hexagonal PbHgNa (P-6m2, no. 187) | r²SCAN | magnetic moment 0.00 μB per formula unit
monoclinic Ni2Na3O6 (C2/m, no. 12) | r²SCAN | magnetic moment 1.00 μB per formula unit
rhombohedral PtPdTe3 (R-3m, no. 166) | r²SCAN | net magnetic moment 0.00 μB/formula unit
tetragonal Co4Fe5 (I4/mmm, no. 139) | r²SCAN | total spin moment 21.92 μB/formula unit
monoclinic Cs2PtAu2C6N6 (C2/m, no. 12) | r²SCAN | total magnetic moment 0.00 μB/formula unit
cubic Al3Pt3Si4 (Im-3m, no. 229) | PBE | total spin moment 0.00 μB per formula unit
orthorhombic MnLi3F5 (Cmc21, no. 36) | PBE | total magnetization 0.00 μB per formula unit
trigonal Ga2FeF9 (P-3m1, no. 164) | r2SCAN+rVV10 | net magnetic moment 0.00 μB/formula unit
monoclinic Y5Te7 (C2/m, no. 12) | r²SCAN | net moment 0.00 μB/formula unit
hexagonal Ta4B15 (P-6m2, no. 187) | r²SCAN | magnetic moment 0.00 μB/formula unit
Y3Zn2Al3 (Cmcm) | r²SCAN | total magnetization 0.8 μB per formula unit
RbPdTe (P4/nmm) | r2SCAN+rVV10 | total magnetic moment per formula unit 0.00 μB
rhombohedral CuRhIrBa (R3m, no. 160) | PBEsol | magnetic moment per formula unit 0.69 μB
RuMn3N (C2) | r2SCAN+rVV10 (remark: not the ground state) | net magnetic moment 6.92 μB/formula unit
tetragonal RbTeF5 (I4mm, no. 107) | PBE0 | total spin moment per formula unit 0.00 μB
monoclinic CrCoCu2O4 (C2/m, no. 12) | r²SCAN (remark: another spin order may be lower) | total spin moment per formula unit 6.87 μB
FePt (R-3m) | revTPSS | magnetic moment 3.22 μB per formula unit
tetragonal Au3CoLa4 (P4/mmm, no. 123) | r²SCAN | net moment 0.00 μB/formula unit
triclinic S2Br2Cl2O3 (P-1, no. 2) | r2SCAN+D4 | total magnetic moment per formula unit 0.00 μB
tetragonal strontium nickel tungstate | vdW-DF-cx (remark: other calculations of this phase find no net moment) | total magnetic moment 2.0 μB per formula unit
orthorhombic Au2SrSiS4 (I222, no. 23) | r²SCAN | total magnetic moment per formula unit 0.00 μB
FeTlO3 (R-3) | PBEsol+SOC (remark: not the ground state) | magnetic moment 2.61 μB per formula unit
CrF3 (Fddd) | r2SCAN+U | total spin moment 0.00 μB/formula unit
γ-indium(III) sulfide | optB86b-vdW | net magnetic moment 0.00 μB/formula unit